Computed values

Within PBE+U, DyEuOsB2 [Pnma] is found to have a unit-cell volume of 387.8 Å³ and a number of formula units Z of 4.
BeCd₂Te₃ [Cc] was studied in r2SCAN+rVV10, where its volume of the unit cell (24 atoms) equals 716.9 Å³.
SnGaV₄C₂ [P6̄m2] was studied in DFT-LDA, where its unit cell volume (Z = 1) equals 96.29 Å³.
Within r²SCAN, NbC [P6̄m2] is found to have a unit cell volume of 23.19 Å³ and a number of formula units Z of 1.
Within r²SCAN, AlIn₂Sc₂N₅ [R3̄m] is found to have a unit cell volume (hexagonal axes) of 339.2 Å³ and a number of formula units Z of 3.
Within r2SCAN+rVV10, beta-VO(PO4) [Pnma] is found to have a volume of the conventional unit cell (28 atoms) of 323.4 Å³ and a volume per atom of 11.55 Å³.
ZrSi₃ [Pmma] was studied in r²SCAN, where its volume of the conventional unit cell equals 1406 Å³, its number of formula units Z equals 20 and its volume per atom equals 17.57 Å³.
CaBi2O4 [P42/mbc] was studied in r²SCAN, where its unit cell volume equals 545.2 Å³ and its number of formula units Z equals 4.
CdMg₅Te₆ [Pm] was studied in PBEsol+D3(BJ), where its cell volume equals 395.4 Å³, its number of atoms in the cell equals 12 and its volume per atom equals 32.95 Å³.
HgCd₂Se₃ [Imm2] was studied in WC, where its unit-cell volume (12 atoms) equals 336.8 Å³.
SiAs2O4 [P42/m] was studied in r²SCAN, where its volume of the unit cell equals 286.6 Å³, its number of atoms in the cell equals 14 and its volume per atom equals 20.47 Å³.
PtPHS [Pc] was studied in r²SCAN, where its volume of the unit cell equals 137.4 Å³ and its number of atoms in the cell equals 8.
Within r²SCAN, Mg₄GeSnO₈ [P2/m] is found to have a volume of the unit cell of 145.3 Å³ and a number of formula units Z of 1.
In₂BNP₂ [Cm] was studied in GGA-PBEsol, where its unit cell volume equals 201.9 Å³ and its number of atoms in the cell equals 12.
SnZn₂SiN₄ [Pc] was studied in WC, where its unit cell volume equals 190.7 Å³, its number of atoms in the cell equals 16 and its volume per atom equals 11.92 Å³.
TlYbS2 [P63/mmc] was studied in GGA-PBEsol, where its unit cell volume (8 atoms) equals 193.0 Å³.
Within DFT-LDA, CoCeGe₃ [I4mm] is found to have a cell volume V (10 atoms) of 171.3 Å³.
Within r2SCAN+rVV10, FeAgCl₅ [P1̄] is found to have a unit cell volume of 348.0 Å³ and a number of atoms in the cell of 14.
Ba₃GeO₅ [P4̄3m] was studied in HSE12, where its unit-cell volume equals 171.3 Å³ and its number of formula units Z equals 1.
Within MACE-MPA-0+D3(BJ) (machine-learned potential), Ga2Ge4O11 [P-1] is found to have a unit cell volume (Z = 1) of 251.2 Å³ and a volume per atom of 14.78 Å³.
Hf₃S₅Se [Cm] was studied in HSE06+D3, where its unit-cell volume equals 418.8 Å³ and its number of formula units Z equals 2.
Within GGA-PBE, Cu3Au-type Ni₃Mn is found to have a cell volume of 45.34 Å³ and a number of atoms in the cell of 4.
Within r2SCAN+U, MgCeNaCl₆ [P3̄1c] is found to have a volume of the conventional unit cell (18 atoms) of 485.6 Å³.
InCsTe₂ [C2/c] was studied in RPBE, where its unit cell volume equals 3167 Å³, its number of atoms in the cell equals 64 and its volume per atom equals 49.48 Å³.
Tl₂S [R3] was studied in BEEF-vdW, where its volume of the conventional unit cell (hexagonal axes, Z = 27) equals 2935 Å³.
Cd₃TeS₂ [Cmc2₁] was studied in PET-OMAD-S (machine-learned potential), where its conventional cell volume (24 atoms) equals 660.8 Å³.
B2 RuGa [Pm-3m] was studied in r²SCAN, where its unit cell volume (2 atoms) equals 27.02 Å³ and its volume per atom equals 13.51 Å³.
Ga₂Rh₄CrCd [P4/mmm] was studied in HSE, where its unit-cell volume (Z = 1) equals 113.7 Å³ and its volume per atom equals 14.22 Å³.
SnSiO₄ [P4̄2₁m] was studied in rigid-ion Morse (force field), where its volume of the unit cell (12 atoms) equals 120.9 Å³ and its volume per atom equals 10.08 Å³.
Hf4ZrO10 [R-3m] was studied in r²SCAN, where its unit cell volume (hexagonal axes) equals 487.4 Å³ and its number of formula units Z equals 3.
Within r²SCAN, Cu₆LuS₈ [Fm3̄m] is found to have a unit cell volume (Z = 4) of 1336 Å³ and a volume per atom of 22.27 Å³.
Within GGA-PBEsol, PdCaS₂O [Cmcm] is found to have a volume of the conventional unit cell of 338.3 Å³, a number of formula units Z of 4 and a volume per atom of 16.92 Å³.